SnGe2SSe5 (Cm) was studied in HSE06+D3, where its cell volume (Z = 2) equals 430.6 Å³.
Sr2Cu2O5 (Pbam) was studied in r2SCAN+D3(BJ), where its cell volume (18 atoms) equals 217.9 Å³.
TaMoRe2 (Fm-3m) was studied in r2SCAN, where its cell volume equals 251.0 Å³ and its number of formula units Z equals 4.
Sr2InTeSe5 (Cmc21) was studied in r2SCAN+rVV10, where its cell volume (Z = 4) equals 1016 Å³.
CrB-type scandium monosilicide was studied in LAK, where its cell volume equals 145.7 Å³ and its number of formula units Z equals 4.
Within SevenNet-l3i5 (machine-learned potential), Cd2Al2SiGeN6 (P1) is found to have a cell volume of 144.7 Å³, a number of formula units Z of 1 and a volume per atom of 12.05 Å³.
Within HSE06, ScAl3N4 (P-43m) is found to have a cell volume (8 atoms) of 90.80 Å³.
Within GFN1-xTB (tight binding), ordered Ge0.75Sn0.25 (P3m1) is found to have a cell volume of 209.9 Å³ and a number of atoms in the cell of 8.
Within BEEF-vdW, CdCl2-type nickel diiodide (R-3m) is found to have a cell volume (hexagonal axes, 9 atoms) of 292.2 Å³.
AuAl (P4/nmm) was studied in HSE06, where its cell volume equals 66.77 Å³, its number of atoms in the cell equals 4 and its volume per atom equals 16.69 Å³.
Sn3Si2 (Imm2) was studied in SCAN, where its cell volume equals 570.7 Å³ and its number of formula units Z equals 4.
LuNi (Pm-3m) was studied in r2SCAN+rVV10, where its cell volume (2 atoms) equals 34.56 Å³ and its volume per atom equals 17.28 Å³.
Hf2TeO6 (P21/c) was studied in r2SCAN+rVV10, where its cell volume equals 896.4 Å³ and its number of formula units Z equals 8.
BaYAgSeS2 (Cmcm) was studied in r2SCAN+rVV10, where its cell volume equals 605.3 Å³ and its number of atoms in the cell equals 24.
Within r2SCAN, ZnSiSbAs (I212121) is found to have a cell volume of 388.7 Å³ and a number of atoms in the cell of 16.
Sr2PdPtAs2 (Pc) was studied in r2SCAN, where its cell volume equals 279.5 Å³ and its number of formula units Z equals 2.
magnesium germanium nitride (I-42d) was studied in PET-OMAD-S (machine-learned potential), where its cell volume equals 188.5 Å³, its number of formula units Z equals 4 and its volume per atom equals 11.78 Å³.
Hf2Ir2Co2ZnIn (P-4m2) was studied in r2SCAN, where its cell volume equals 123.7 Å³ and its number of atoms in the cell equals 8.
Sc2Ti5Ni21 (P-3m1) was studied in PBE, where its cell volume equals 334.0 Å³ and its number of atoms in the cell equals 28.
Within r2SCAN, AgCdGaTe3 (C222) is found to have a cell volume of 771.8 Å³ and a number of atoms in the cell of 24.
K2AgAuS2 (Amm2) was studied in MACE-MPA-0 (machine-learned potential), where its cell volume equals 318.2 Å³ and its number of atoms in the cell equals 12.
vacancy-ordered double perovskite rubidium hexabromopalladate(IV) was studied in PBE, where its cell volume (36 atoms) equals 1229 Å³ and its volume per atom equals 34.13 Å³.
Within r2SCAN+D4, lanthanum aluminum oxide (Imma) is found to have a cell volume (20 atoms) of 215.8 Å³.
HfReSe3Te (P3m1) was studied in r2SCAN+rVV10 (remark: doubtful), where its cell volume equals 147.4 Å³ and its number of formula units Z equals 1.
RbTlCl2 (Fm-3m) was studied in r2SCAN+rVV10, where its cell volume equals 452.3 Å³ and its number of formula units Z equals 4.
Within PBEsol, La2CoRh2Ni (C2/m) is found to have a cell volume of 201.5 Å³, a number of formula units Z of 2 and a volume per atom of 16.79 Å³.
Within r2SCAN+rVV10, C10H14B2Cl4CuN2O4 (P-1) is found to have a cell volume (Z = 2) of 780.7 Å³.
KEu2Cl6 (P-31m) was studied in r2SCAN+rVV10, where its cell volume (9 atoms) equals 288.1 Å³.
scandium(III) oxide (Pbcn) was studied in PBEsol, where its cell volume equals 224.0 Å³ and its number of atoms in the cell equals 20.
Within PBEsol, Zn6SeTe5 (P3m1) is found to have a cell volume of 324.3 Å³ and a number of atoms in the cell of 12.
Within r2SCAN+rVV10, ScGaAlN3 (P3m1) is found to have a cell volume (6 atoms) of 57.99 Å³.
Within r2SCAN, germanium oxide (Ima2) is found to have a cell volume of 461.3 Å³ and a number of formula units Z of 8.